Calculated properties

Q: What does DFT (r2SCAN) give for Ni2GeSb [P-6m2, No. 187]?
A: The total spin moment is 0.00 μB per formula unit.

Task: estimate the DFT (r2SCAN) result for Cu2LiSe2 [P-3m1, No. 164].
Answer: magnetic moment 0.00 μB per formula unit

Task: estimate the r2SCAN+rVV10 result for GaPr4Ge3 [Pmm2, No. 25] (remark: 4f moments left out; the magnetic order is undecided).
Answer: net moment per formula unit 0.01 μB

Q: What does r2SCAN+U+rVV10 give for NbMnCl6 [P2/m, No. 10]?
A: The total magnetic moment is 0.00 μB per formula unit.

Task: estimate the r2SCAN+rVV10 result for Tl2PdI5Cl [Pc].
Answer: magnetic moment per formula unit 0.00 μB

Task: estimate the r2SCAN+U result for FeCa4O5 [I4/mmm, No. 139].
Answer: magnetic moment per formula unit 0.00 μB

Task: estimate the DFT (r2SCAN) result for RhCoO4 [P2/m, No. 10].
Answer: total magnetic moment 1.77 μB per formula unit

Task: estimate the r2SCAN+U result for SnCu3O5 [Pna2_1, No. 33].
Answer: net magnetic moment 0.00 μB per formula unit

Q: What does DFT (r2SCAN) give for Ca2La3Ge5 [Cmcm] (remark: the magnetic order is undecided)?
A: The magnetic moment is 0.3 μB/formula unit.

Task: estimate the PBE+U result for A-site-ordered Mn2LaBaO6.
Answer: total magnetic moment 7.0 μB/formula unit

Task: estimate the DFT (r2SCAN) result for La10Si8O3 [P6/mmm, No. 191].
Answer: net moment 0.00 μB/formula unit

Q: What does DFT (r2SCAN) give for GaCu5O4 [P2_1/m, No. 11]?
A: The net moment is 0.00 μB/formula unit.